Task: estimate the r²SCAN result for Ir3PtGe4 (Pm, #6).
Answer: formation energy from the elements -0.41 eV per atom

Q: What does r²SCAN give for La2Ga3Al3 (P-6m2)?
A: The modulus of elasticity in shear is 45.0 GPa, the Young's modulus is 111 GPa, the ν is 0.23, the crystal density is 5.38 g/cm³, the incompressibility K is 67.4 GPa and the universal anisotropy index A^U is 0.69.